Simulation summary

According to r2SCAN+rVV10, orthorhombic BiInO₃ (100) on top of cubic CdTe (110) has a work of separation per unit area of 0.459 J m-2, a minimum distance across the interface d_min of 2.21 Å and an interface dipole Δ of -0.356 eV.
At the r2SCAN+rVV10 level, Cmcm ScGe(010) on I-42d ZnSnP2(110) (remark: this method failed a lab check: work of separation) shows a work of separation per unit area of 1.64 J m-2.
At the r2SCAN+rVV10 level, hexagonal CaIn₂P₂ (0001) on top of hexagonal Al₅C₃N (0001) shows a work of separation per unit area of 0.86 J m-2, a minimum distance across the interface d_min of 2.50 Å and an interface dipole Δ of 1.16 eV.
According to r2SCAN+rVV10, monoclinic ZrSe₃ (001) on top of cubic BaO (100) has a work of separation per unit area of 0.413 J m-2, a minimum distance across the interface d_min of 3.56 Å and an interface dipole Δ of 1.48 eV.